r2SCAN run on BaSr4Ca15 in P4/mmm finished: total spin moment = 0.00 μB/formula unit
r2SCAN run on ZnBe5O6 in Pmn21, orthorhombic finished: total spin moment = 0.00 μB/formula unit
r2SCAN run on CrPt2 in I4/mmm finished: total spin moment = 0.00 μB/formula unit
r2SCAN run on HfVO4 in P2/c, monoclinic (remark: the magnetic order is undecided) finished: total spin moment = 0.00 μB/formula unit
revTPSS run on BaRuRhGe2 in I-4m2, tetragonal finished: total spin moment = 0.00 μB/formula unit
r2SCAN run on CsRbMgCrH6 in P3m1, trigonal (remark: another spin order may be lower) finished: total spin moment = 2.0 μB/formula unit
r2SCAN run on CaMg2Pt3 in P6/mmm, hexagonal finished: total spin moment = 0.00 μB/formula unit
HSE06 run on Cr2TiSe4 in C2/m, monoclinic finished: total spin moment = 8.00 μB/formula unit
r2SCAN run on Ba3Ni2O6 in I4/mmm, tetragonal (remark: other calculations of this phase find no net moment) finished: total spin moment = 2.00 μB/formula unit
HSE06 run on EuPo in Fm-3m, cubic finished: total spin moment = 7.0 μB/formula unit
r2SCAN run on MoZnSn4 in I4/mcm finished: total spin moment = 0.38 μB/formula unit
PBE run on Fe4Co2PtNi in C2/m, monoclinic (remark: another spin order may be lower) finished: total spin moment = 14.77 μB/formula unit
r2SCAN+rVV10 run on ScGaHfO5 in Pnma, orthorhombic finished: total spin moment = 0.00 μB/formula unit
r2SCAN run on K2NbF7 in P21/c, monoclinic finished: total spin moment = 0.00 μB/formula unit
TM run on VRuIr2O8 in Immm, orthorhombic (remark: another spin order may be lower) finished: total spin moment = 0.91 μB/formula unit
r2SCAN run on Y2Ru3Si5 in Ibam, orthorhombic finished: total spin moment = 0.00 μB/formula unit